First-principles data

1. tetragonal Sc5Ni4Ir [P4/mmm, #123]: r²SCAN width of hyperbolic range 0.00 eV, mean interband ε2 from 800 to 2500 nm 22